Simulation summary

FeNb3Se8S2 in Pm was studied in r2SCAN+rVV10, where its enthalpy of formation equals -0.78 eV atom⁻¹.